Simulation summary

According to GGA-PBEsol, intermetallic AuAg7 [Pmm2] has a unit cell volume (8 atoms) of 133.5 Å³. According to r2SCAN+rVV10, Be4TeSe3 [Pmn21] has a unit-cell volume of 293.4 Å³, a number of formula units Z of 2 and a volume per atom of 18.34 Å³. According to r2SCAN+rVV10, Rb3Ag2PdBr9 [P-3m1] has a unit cell volume (15 atoms) of 444.0 Å³. According to r²SCAN, magnesium monosulfide [Cm] has a cell volume V (12 atoms) of 270.9 Å³. At the GGA-PBEsol level, Fe3CoPt2 [P3m1] shows a unit cell volume of 76.84 Å³ and a number of atoms in the cell of 6. According to r²SCAN, intermetallic Zr2TiRh3 [P4/mmm] has a cell volume of 99.44 Å³ and a number of formula units Z of 1. According to GGA-PBEsol, Ga2AlP3 (gallium aluminum phosphide) [Cm] has a cell volume V of 485.4 Å³, a number of atoms in the cell of 24 and a volume per atom of 20.23 Å³. According to GGA-PBEsol, CsRb2ReO4 (cesium rubidium rhenium oxide) [I-42m] has a unit cell volume (Z = 2) of 342.2 Å³. According to PBEsol+D3(BJ), AlBN2 [P-6m2] has a volume of the conventional unit cell of 46.57 Å³ and a number of atoms in the cell of 4. According to r2SCANh, KBa4Bi3O (potassium barium bismuth oxide) [I4/mcm] has a volume of the unit cell of 1378 Å³, a number of atoms in the cell of 36 and a volume per atom of 38.28 Å³. According to GGA-PBEsol, 2H-SiC [P63mc] has a cell volume V of 41.43 Å³ and a number of formula units Z of 2. At the r²SCAN level, Ga2AsBi [I-42d] shows a cell volume of 431.6 Å³ and a number of formula units Z of 4. According to r2SCAN+rVV10, Ca2Mn2SnGe [P4mm] has a unit cell volume (6 atoms) of 137.6 Å³. According to rVV10, CsScS2 (cesium scandium sulfide) [P63/mmc] has a unit-cell volume of 207.8 Å³ and a number of atoms in the cell of 8. According to r²SCAN, ZrSe (zirconium selenide) [P4/nmm] has a unit cell volume (Z = 2) of 83.76 Å³. According to GGA-PBE, LiWO3 [R-3c] has a unit-cell volume (hexagonal axes, 30 atoms) of 321.3 Å³. At the HISS level, HfNbVN3 (hafnium niobium vanadium nitride) [P312] shows a unit cell volume of 130.1 Å³ and a number of formula units Z of 2. At the r²SCAN level, MgCdSi (magnesium cadmium silicide) [P4/nmm] shows a cell volume (6 atoms) of 128.8 Å³. According to r2SCAN+rVV10, pyrite-type PdS2 [Pa-3] has a cell volume of 205.4 Å³ and a number of formula units Z of 4. According to GGA-PBEsol, ScRh2CuB (scandium rhodium copper boride) [P4/mmm] has a volume of the unit cell (5 atoms) of 66.17 Å³ and a volume per atom of 13.23 Å³. According to r²SCAN, Zr3FeGa3 [C2/m] has a cell volume V of 507.9 Å³, a number of atoms in the cell of 28 and a volume per atom of 18.14 Å³. According to OFR2, Ti2InN (titanium indium nitride) [R-3m] has a conventional cell volume (hexagonal axes, 12 atoms) of 169.8 Å³. According to r2SCAN+U, K2LiPuCl6 (potassium lithium plutonium chloride) [P21/c] has a volume of the unit cell of 548.2 Å³ and a number of atoms in the cell of 20. According to GGA-PBEsol, AuLa2LiO2Se2 [P-4m2] has a conventional cell volume (Z = 1) of 149.0 Å³ and a volume per atom of 18.62 Å³.